* Fr2TlSbBr6 (Fm-3m): r2SCAN+rVV10 shifted to the HSE06 gap direct optical absorption coefficient α at λ = 589 nm 7.8 per μm, maximum theoretical PV efficiency for a 0.5-micrometer-thick absorber (direct absorption only) 32.0 %
* NbCs2Br6 (Fm-3m, cubic): r2SCAN+rVV10 shifted to the HSE06 gap direct optical absorption coefficient α at λ = 589 nm 0.00 per μm, maximum theoretical PV efficiency for a 0.5-micrometer-thick absorber (direct absorption only) 9.2 %
* AlIrRuTi (F-43m, cubic): r2SCAN shifted to the HSE06 gap direct optical absorption coefficient α at λ = 589 nm 51 per μm, maximum theoretical PV efficiency for a 0.5-micrometer-thick absorber (direct absorption only) 28.4 %
* Cd4Te3Se (P-43m): r2SCAN+rVV10 shifted to the HSE06 gap direct optical absorption coefficient α at λ = 589 nm 5.3 per μm, maximum theoretical PV efficiency for a 0.5-micrometer-thick absorber (direct absorption only) 31.0 %